Computed values

crystal & symmetry & system & functional & remark & result \\
\hline
Sr$_6$CaHfB$_6$O$_{18}$ & No. 148 & V$_{\mathrm{B}}$ defect & r2SCAN with HSE06 band edges & further charges may be stable & ZPL energy for electron capture by the -1 charge state 3.33 eV; classical barrier for nonradiative electron capture in the -1 charge state 0.01 eV \\
orthorhombic magnesium metasilicate perovskite & - & Mg$_{\mathrm{i}}$ defect & r2SCAN with HSE06 band edges & further charges may be stable & zero-phonon line for hole capture in charge state +1 5.53 eV; reorganization energy for hole capture by the q = +1 defect 2.52 eV; mean phonon energy E$_{ph}$ for capture of a hole by the +1 charge state 62 meV; S (Huang–Rhys, lower bound) for h⁺ capture at q = +1 40.6; classical hole capture barrier (q = +1) 0.90 eV; luminescence peak if a centre of charge +1 captures a hole radiatively 3.01 eV \\
TiGeO$_4$ & No. 65 & V$_{\mathrm{O}}$ defect, site multiplicity 4, Wyckoff letter h, frac. coords 0.2 0 0.5 & r2SCAN with HSE06 band edges & further charges may be stable & zero-phonon line for hole capture in charge state +1 2.70 eV; reorganization energy for hole capture by the q = +1 defect 0.64 eV; mean phonon energy E$_{ph}$ for capture of a hole by the +1 charge state 80 meV; S (Huang–Rhys, lower bound) for h⁺ capture at q = +1 8.0; classical hole capture barrier (q = +1) 1.67 eV; luminescence peak if a centre of charge +1 captures a hole radiatively 2.06 eV \\
GaF3 & R-3c & Ge on Ga's site & r2SCAN with HSE06 band edges & - & zero-phonon line for hole capture in charge state -1 6.27 eV; reorganization energy for hole capture by the q = -1 defect 2.02 eV; mean phonon energy E$_{ph}$ for capture of a hole by the -1 charge state 55 meV; S (Huang–Rhys, lower bound) for h⁺ capture at q = -1 36.6; classical hole capture barrier (q = -1) 2.24 eV; luminescence peak if a centre of charge -1 captures a hole radiatively 4.25 eV \\
pyrite-type magnesium ditelluride & - & O$_{\mathrm{Te}}$ defect & r2SCAN+rVV10 with HSE06 band edges & - & ZPL energy for electron capture by the -1 charge state 0.94 eV; d$_{FC}$ (electron capture, initial charge state -1) 0.34 eV; mean energy of the phonons coupled to electron capture by a center of charge -1 30 meV; lower-bound estimate of the Huang–Rhys parameter S for electron trapping in charge state -1 11.1; classical barrier for nonradiative electron capture in the -1 charge state 0.27 eV; emission maximum assuming radiative electron capture by a center of charge -1 0.60 eV \\
CsSmC$_2$O$_6$ & No. 15 & Zr$_{\mathrm{Sm}}$ defect & r2SCAN with HSE06 band edges & - & zero-phonon line for hole capture in charge state 0 4.30 eV; reorganization energy for hole capture by the q = 0 defect 0.99 eV; mean phonon energy E$_{ph}$ for capture of a hole by the 0 charge state 92 meV; classical hole capture barrier (q = 0) 2.76 eV; luminescence peak if a centre of charge 0 captures a hole radiatively 3.31 eV; emission bandwidth at room temperature for hole capture by a center of charge 0 0.73 eV \\
TaMgLaSrO$_6$ & No. 7 & Co$_{\mathrm{Mg}}$ defect & r2SCAN with HSE06 band edges & further charges may be stable & ZPL energy for electron capture by the +2 charge state 4.36 eV; d$_{FC}$ (electron capture, initial charge state +2) 0.69 eV; mean energy of the phonons coupled to electron capture by a center of charge +2 70 meV; lower-bound estimate of the Huang–Rhys parameter S for electron trapping in charge state +2 9.8; emission maximum assuming radiative electron capture by a center of charge +2 3.67 eV \\
Rb2Li2SiO4 & P-1 & Ce on Li's site, site 2i at 0.2 0.59 0.42 & r2SCAN with HSE06 band edges & - & zero-phonon line for hole capture in charge state +1 4.06 eV \\